Simulation summary

We ran DFT-HSE06 on CsNiVBr<sub>6</sub> in C2 and found that its computed E<sub>g</sub> (direct) is 2.62 eV.
When CsNpVO<sub>6</sub> in Imma is calculated with DFT-r2SCAN, the computed E<sub>g</sub> (direct) is 0.90 eV and the computed band gap including spin-orbit coupling is 0.78 eV.